Computed values

tetragonal MnPd4Pt4 (I4/mmm); DFT (r2SCAN); Drude plasma energy ħΩ_p: 5.44 eV; root-mean-square Fermi velocity: 4.10 ×10⁵ m/s; ρ0 × λ: 8.27 ×10⁻¹⁶ Ω m²; ωp,min: 5.36 eV; maximum plasma energy ħω_p: 5.48 eV; resistivity scaling figure of merit ρλ for the best axis: 8.25 ×10⁻¹⁶ Ω m²
ZrCoCuAl (F-43m); DFT (r2SCAN); elastic stiffness constant C11: 212 GPa; elastic stiffness constant C12: 105 GPa; elastic stiffness constant C44: 82.2 GPa
orthorhombic Li2CaTa2O7 (Cmcm); DFT (r2SCAN); mean net atomic charge of Li from Bader analysis: 0.90 e; mean net atomic charge of Ca from Bader analysis: 1.63 e; mean net atomic charge of Ta from Bader analysis: 3.03 e; mean net atomic charge of O from Bader analysis: -1.36 e
orthorhombic CsPbBr3 (Pnma); vdW-DF-cx; modulus of elasticity in shear (isotropic): 6.65 GPa; effective isotropic Young modulus Y: 17.7 GPa; orientation-averaged Poisson's ratio: 0.329; elastic stiffness coefficient c11: 29.4 GPa; elastic stiffness coefficient c12: 12.1 GPa; elastic stiffness coefficient c13: 16.8 GPa; vs lab value: Young's modulus 15.8 GPa
monoclinic MnP4O12 (P21); hybrid DFT (HSE06); calculated energy band gap: 2.69 eV
Pm-3m NiAl(110) on Pm-3m NbO(100); r2SCAN+rVV10; separation work: 3.36 J m-2; minimum distance across the interface d_min: 2.44 Å; CPD: 1.49 eV
hexagonal MnAuAl (P63/mmc); DFT (r2SCAN); N(EF) with SOC: 0.27 per eV per atom
Zr-ended CaZrO3 (010) (orthorhombic perovskite structure) with a Co (0001) overlayer; r2SCAN+rVV10 (remark: this method failed a lab check: a work of adhesion's change between two substrates); ideal work of separation (W_sep): 1.60 J m-2; Wad (capped at 2γ_metal): 1.60 J m-2; wetting angle: 112 degrees
trigonal Sr9Pb3N2 (P-3m1); DFT (r2SCAN); mean Sr Bader volume: 22.8 Å³; mean Pb Bader volume: 63.6 Å³; mean N Bader volume: 20.4 Å³
orthorhombic ZrNb2P (Cmcm); DFT (r2SCAN); Drude plasma energy ħΩ_p: 3.74 eV; root-mean-square Fermi velocity: 4.86 ×10⁵ m/s; ρ0 × λ: 18.1 ×10⁻¹⁶ Ω m²; ωp,min: 3.50 eV; maximum plasma energy ħω_p: 4.07 eV; resistivity scaling figure of merit ρλ for the best axis: 16.6 ×10⁻¹⁶ Ω m²
monoclinic C2H14N2Nd2O16S4 (P21/c); r2SCAN+rVV10; electron effective mass parallel to the layers: 1.8 m_0; electron effective mass for density of states calculations: 4.1 m_0; effective density of states in the conduction band at 300 K: 2.1e+20 cm⁻³; energy separation to the next conduction band: 0.00 eV; effective mass (holes): 18 m_0; hole eff. mass (in-plane): 14 m_0
defect chalcopyrite CoGa2S4, absolute temperature 600 K; DFT (r2SCAN); phonon frequency below which 50% of the heat is carried: 53 cm-1; phonon frequency below which 90% of the heat is carried: 101 cm-1
orthorhombic MoSi2 (Pnma); DFT (r2SCAN); R at λ = 450 nm: 48 %; R at λ = 550 nm: 45 %; R at λ = 633 nm: 43 %; R at λ = 650 nm: 43 %
tetragonal Hf2NbPd (P4/mmm); DFT (r2SCAN); elastic stiffness constant C11: 180 GPa; elastic stiffness constant C12: 160 GPa; elastic stiffness constant C13: 116 GPa; elastic stiffness constant C33: 192 GPa; elastic stiffness constant C44: 66.3 GPa; elastic stiffness constant C66: 68.4 GPa
orthorhombic Sr4PdGa3 (Pmm2); DFT (r2SCAN); elastic stiffness constant C44: 21.5 GPa; elastic stiffness constant C55: 15.3 GPa; elastic stiffness constant C66: 21.6 GPa
orthorhombic Cs2U2S5 (Cmce); hybrid DFT (HSE06); calculated min. direct gap: 1.98 eV
triclinic Ag8AlSn2 (P-1); DFT (r2SCAN); Fermi-level DOS projected onto Ag 4d orbitals (per eV per Ag atom): 0.045; Fermi-level DOS projected onto Al 3p orbitals (per eV per Al atom): 0.42; Fermi-level DOS projected onto Sn 5s orbitals (per eV per Sn atom): 0.091; Fermi-level DOS projected onto Sn 5p orbitals (per eV per Sn atom): 0.45
orthorhombic CuSiO3 (Pmma), Si-site Mg (Mg_Si), with 12.5% magnesium; mBEEF (remark: not the ground state); net spin magnetic moment per cell: 6 μ_B; largest single-site spin moment (m_max): 0.699 μ_B
Sr4Ti5Si4O22 (C2/m); DFT (r2SCAN); ΔEf: -3.31 eV per atom
rhombohedral Ir4As4Te3Se (R3); hybrid DFT (HSE06); ΔEf: -0.67 eV per atom
monoclinic C7H5ClN2O3 (P21/c); hybrid DFT (HSE06); calculated min. direct gap: 3.55 eV; calculated band-gap energy (incl. SOC): 3.55 eV
hexagonal HfRhSn (10-10) (P-62c); DFT (r2SCAN); E_surf: 1.61 J m-2
LaZnSi (I41md); HISS; electronic DOS in a window of about ±0.2 eV centered on the Fermi energy: 0.486 states/eV per atom; G_VRH: 66.42 GPa; VRH Young's modulus: 157.1 GPa; elastic stiffness coefficient c11: 154.6 GPa; elastic stiffness coefficient c12: 44.16 GPa; elastic stiffness coefficient c13: 38.82 GPa
rhombohedral MgPt3O8 (R-3m); rVV10; elastic stiffness coefficient c44: 9.75 GPa; Hill-averaged Poisson ratio: 0.298
Pd2Si (11-21)/Mo5Si3 (101) interface; r2SCAN+rVV10; separation work: 3.80 J m-2; minimum distance across the interface d_min: 2.48 Å; CPD: 0.82 eV
tetragonal Y2AgGe2 (P4/mbm); DFT (r2SCAN); average interband ε₂ between 800 and 2500 nm: 21
Pb3VCl8 (C222); r2SCAN+U+rVV10; electron effective mass for density of states calculations: 0.52 m_0; effective density of states in the conduction band at 300 K: 9.4e+18 cm⁻³; energy offset of the next same-spin conduction band: 0.20 eV; energy distance to the bottom of the conduction band of opposite spin: 0.02 eV; effective mass (holes): 3.3 m_0; hole density-of-states effective mass: 2.6 m_0
BaCrF4 (I4/mcm); r2SCAN+U and HSE06; ωLO,max: 565 cm-1
tetragonal Ba2Ag4Ga3Ge (P-4m2); DFT (r2SCAN); nearest-neighbour Ag–Ga distance: 2.66 Å; nearest-neighbour Ag–Ge distance: 2.72 Å; nearest-neighbour Ba–Ga distance: 3.49 Å
antiperovskite Mn3ZnN; DFT (r2SCAN); mean Mn Bader volume: 11.7 Å³; mean Zn Bader volume: 16.4 Å³; mean N Bader volume: 9.6 Å³
a-Zr0.63Si0.31Hf0.06O2; r2SCAN+rVV10 (remark: a learned potential made the glass); electronic dielectric constant εel: 3.75; ε(0): 15.3
Co5IrNi3 (P31m); DFT (PBEsol); average volume per atom: 10.9 Å3/atom